[r2SCAN+rVV10] Br2Co (space group #122): unit cell volume = 334.4 Å³, number of atoms in the cell = 12
[PET-OMAD-S (machine-learned potential)] As4CdPb2Zn (space group #82): unit-cell volume (16 atoms) = 445.3 Å³
[MACE-MPA-0+D3(BJ) (machine-learned potential)] ZnCdIn4O8 (space group F-43m): cell volume (56 atoms) = 761.2 Å³
[r2SCAN] Au6Bi5In (space group #155): volume of the unit cell (hexagonal axes) = 906.1 Å³, number of formula units Z = 3
[HSE06] LiNaSe2Zn (space group #12): volume of the unit cell = 449.1 Å³, number of formula units Z = 4, volume per atom = 22.45 Å³
[optB86b-vdW] L12 LuPt3 (space group Pm-3m): unit cell volume (Z = 1) = 66.77 Å³, volume per atom = 16.69 Å³
[BEEF-vdW] Cl6Cu2Te (space group #148): volume of the conventional unit cell (hexagonal axes, 27 atoms) = 742.1 Å³, volume per atom = 27.48 Å³
[LDA] Au3Ca2Pt (space group #166): volume of the conventional unit cell (hexagonal axes, 18 atoms) = 349.0 Å³, volume per atom = 19.39 Å³
[r2SCAN] MnNi2PdN (space group P4/mmm): unit cell volume = 56.40 Å³, number of formula units Z = 1
[r2SCAN] Au5GaP (space group #123): cell volume V = 124.7 Å³, number of formula units Z = 1, volume per atom = 17.82 Å³
[PBEsol] N4NbTiZr2 (space group #25): unit cell volume (Z = 1) = 86.47 Å³
[GAM] Hg2SSe3Zn2 (space group #156): unit cell volume = 220.8 Å³, number of atoms in the cell = 8, volume per atom = 27.60 Å³
[vdW-DF] Hf2ZrN (space group Cmmm): cell volume V (8 atoms) = 146.0 Å³
[HSE06] GeO2 (space group I41/amd): unit-cell volume = 123.7 Å³, number of atoms in the cell = 12
[PBEsol] B1 PY: cell volume V (8 atoms) = 175.7 Å³, volume per atom = 21.97 Å³
[PBEsol] Ni2O5S7Ta4 (space group #38): volume of the conventional unit cell = 661.3 Å³, number of atoms in the cell = 36, volume per atom = 18.37 Å³
[r2SCAN] La4LuSc3O12 (space group P-1): unit cell volume (Z = 1) = 273.2 Å³
[PET-OMAD-S (machine-learned potential)] Cu2HgGeSSe3 (space group Cm): volume of the conventional unit cell (Z = 2) = 349.6 Å³, volume per atom = 21.85 Å³
[r2SCAN] ZnTh6S4 (space group Cmcm): cell volume = 1125 Å³, number of formula units Z = 4
[r2SCAN] Ge2Mo3SiV3 (space group #189): cell volume V = 129.5 Å³, number of formula units Z = 1, volume per atom = 14.39 Å³
[PET-MAD-S 1.6 (machine-learned potential)] Ag2BaMg2Sr (space group #42): volume of the unit cell (24 atoms) = 716.8 Å³
[LDA] Ge2Os2Pu (space group #139): conventional cell volume = 170.3 Å³, number of atoms in the cell = 10
[r2SCAN] B4Mo2TaV (space group #38): unit-cell volume (Z = 2) = 163.7 Å³, volume per atom = 10.23 Å³
[PBE+D3(BJ)] In4PAs3 (space group R3m): volume of the conventional unit cell (hexagonal axes) = 679.4 Å³, number of formula units Z = 3
[r2SCAN] LiPd2Sc (space group #225): cell volume V = 251.4 Å³, number of formula units Z = 4, volume per atom = 15.71 Å³
[PBEsol] AgInO6V2 (space group #123): cell volume V = 106.7 Å³, number of atoms in the cell = 10
[PBEsol] N2NbV (space group #187): volume of the conventional unit cell = 38.22 Å³, number of atoms in the cell = 4
[r2SCAN] CGe2La2NZn4 (space group #12): conventional cell volume (20 atoms) = 344.4 Å³, volume per atom = 17.22 Å³
[PET-MAD-S 1.6 (machine-learned potential)] CuRu3Si2 (space group #123): unit cell volume (6 atoms) = 75.08 Å³
[PET-OMAD-S (machine-learned potential)] CuRu2PtZn (space group C2/c): cell volume (Z = 4) = 267.0 Å³
[LDA] Cl8I3Sb (space group #2): unit-cell volume (Z = 1) = 342.5 Å³
[AM05] Hg4SSe2Te (space group #160): unit cell volume (hexagonal axes, 24 atoms) = 714.9 Å³